Simulation summary

formula, symmetry, theory, molar heat capacity at constant volume at 50 K [J/(mol K)], molar heat capacity at constant volume at 100 K [J/(mol K)], molar heat capacity at constant volume at 200 K [J/(mol K)], molar heat capacity at constant volume at 298 K [J/(mol K)], molar heat capacity at constant volume at 600 K [J/(mol K)], molar heat capacity at constant volume at 1000 K [J/(mol K)], observed
MnGaB, Cmmm, r2SCAN meta-GGA, 11.4, 30.0, 49.8, 59.7, 69.9, 72.9, -
wurtzite aluminum antimonide (AlSb), -, r²SCAN+rVV10, 15.0, 27.4, 40.8, 45.4, 48.6, 49.4, AlSb (F-43m): heat capacity = 11.07 cal/(mol K) (298 K)